Computed values

Au4InSnSb2 (I4/mmm); r²SCAN; V$_{zz}$ at the In nucleus: 4.62 ×10²¹ V/m²; In-site field-gradient asymmetry parameter: 0.00; magnitude of C$_Q$(In): 86.2 MHz; max. NQR freq. (In): 14.4 MHz; V$_{zz}$ at the Sn nucleus: 10.3 ×10²¹ V/m²; Sn-site field-gradient asymmetry parameter: 0.00
Y$_{10}$NiSi$_5$ (No. 42); r²SCAN; V$_{zz}$ at the Ni nucleus: 5.24 ×10²¹ V/m²; Ni-site field-gradient asymmetry parameter: 0.14; magnitude of C$_Q$(Ni): 20.5 MHz; max. NQR freq. (Ni): 10.3 MHz
VCrBC (No. 63); r²SCAN; net spin moment: 0.0 μB per atom
FeTe$_2$O$_5$Br (No. 14); r2SCAN+U+rVV10; distance to the convex hull: 2 meV per atom; density: 5.24 g/cm3; formation energy E$_f$ calculated with spin–orbit coupling (SOC): -1.203 eV per atom
SrWON2 (P1); r²SCAN; electronic dielectric constant: 8.56; vibrational part of the static dielectric constant: 39.8; refractive index: 2.93; Δn: 0.364; reflectance R (hν < E$_g$): 0.241; α$_e$: 11.0 Å³ per formula unit
TlLuGeTe$_3$ (No. 11); r2SCAN+rVV10; volume per atom: 33 Å³/atom
Ba6IrO2 (C2/m), (010) surface, 4.4 Å film; PBEsol; γ$_{surf}$: 0.4 J m-2
α-Cs3Sb2Cl9 (P-3m1); r2SCAN+rVV10; powder SHG coefficient: 0.00 pm/V; maximum second-order NLO coefficient d for co-polarized fundamental and SH waves: 0.00 pm/V
Zr$_2$NiAs (No. 11); r²SCAN; unscreened plasma frequency: 2.9 eV; root-mean-square Fermi velocity: 0.32 ×10⁶ m/s; density of states at the Fermi level for both spins: 0.58 per eV per atom; λ$_e$-ph: 0.35; transport EPC parameter: 0.37; phonon energy ħω where cumulative λ$_{tr}$(ω) reaches λ$_{tr}$/2: 18 meV
rhombohedral BaTiO$_3$ (No. 160), Cu on the Ba site (Cu$_{\mathrm{Ba}}$); HSE06; (0/+1) donor level above the valence band: 1.27 eV; (0/+1) donor level below the conduction band: 2.93 eV; (-1/0) acceptor level above the valence band: 2.61 eV; (-1/0) acceptor level below the conduction band: 1.59 eV
Ag$_2$FeInO$_4$ (No. 164); r2SCAN+SOC; magnetic anisotropy constant K: 0.34 MJ/m³; magneto-crystalline anisotropy energy E$_{MCA}$: 0.23 meV per magnetic atom
Sn$_2$PtS$_4$Se$_2$, neutral vacancy on the S sublattice (V$_{\mathrm{S}}$) (site 2 of 4) in a sheet, supercell of 27 atoms; SCAN+rVV10 (remark: doubtful); electron affinity: 4.8 eV
ZrTi$_2$Ni$_4$Sb$_4$ (No. 121), electrons in the conduction band; r2SCAN+SOC (remark: The undoped crystal's own electrons and holes change the coefficient by 10 μV/K or more up to 10¹⁸ per cm³ at 600 K and up to 10¹⁹ at 900 K, and the second set's often at heavier doping and lower temperature too. Those values hang on the gap, and on giving electrons and holes the same relaxation time. HSE06 gives these bands a gap of 0.92 eV); Seebeck coefficient (1e+18 cm⁻³ doping, 900 K): -190 μV K⁻¹; Seebeck coefficient (1e+19 cm⁻³ doping, 900 K): -408 μV K⁻¹; Seebeck coefficient (1e+20 cm⁻³ doping, 900 K): -349 μV K⁻¹; Seebeck coefficient (1e+21 cm⁻³ doping, 900 K): -167 μV K⁻¹
CaYNi$_8$C$_2$ (No. 191); r²SCAN; bulk modulus B$_0$: 168 GPa
YMoN$_3$ (No. 11); r²SCAN; directional harmonic mean hole mass ⟨1/m$_h$*⟩⁻¹: 0.751 m0
ScMoFe$_4$ (No. 216); PBEsol (remark: without LO-TO splitting); highest-frequency Γ mode without LO–TO splitting: 348 cm-1
TaZrCrRu (P4mm), on the lattice of TaNbCrRu; r²SCAN; net spin moment: 0.2 μB per atom
LaB3O6 (C2/c); r²SCAN; lanthanum phonon band centre: 139 cm-1; boron phonon band centre: 876 cm-1; oxygen phonon band centre: 530 cm-1
C$_{34}$H$_{20}$N$_2$O$_8$ (No. 2); r2SCAN+rVV10; distance to the convex hull: 193 meV per atom; cohesive energy: 5.58 eV per atom; density: 1.55 g/cm3
Ba$_3$TiS$_5$ (No. 140), neutral vacancy on the Ba sublattice (V$_{\mathrm{Ba}}$), Wyckoff position 8h (0.16, 0.66, 0), in the Ba-rich limit; r2SCAN+rVV10; total moment difference (final − initial): 0.0 μB
BaSbAsO6 (P312), at 300 K; r²SCAN; median heat-carrier speed in the most thermally conductive direction: 2.3 km s⁻¹; median τ$_{ph}$ (heat carriers, highest-κ direction): 11 ps
manganese cobalt gold nitride (MnCo2AuN) (P4/mmm); r²SCAN; 11 component of the elastic stiffness tensor in Voigt notation: 324 GPa; 12 component of the elastic stiffness tensor in Voigt notation: 143 GPa; 13 component of the elastic stiffness tensor in Voigt notation: 113 GPa; 33 component of the elastic stiffness tensor in Voigt notation: 303 GPa; 44 component of the elastic stiffness tensor in Voigt notation: 73.8 GPa; 66 component of the elastic stiffness tensor in Voigt notation: 97.4 GPa
CaInTe$_2$ (No. 123); r2SCAN+rVV10; absorption cross section per unit volume of a small sphere in water from 400 to 700 nm: 14 μm²/μm³; absorption cross section per unit volume of a small sphere in water from 700 to 1350 nm: 14 μm²/μm³
ZrPd$_5$Au$_6$ (No. 65); r²SCAN; spectral reflectance R(λ) at 450 nm: 59 %; spectral reflectance R(λ) at 550 nm: 57 %; spectral reflectance R(λ) at 633 nm: 58 %; spectral reflectance R(λ) at 650 nm: 58 %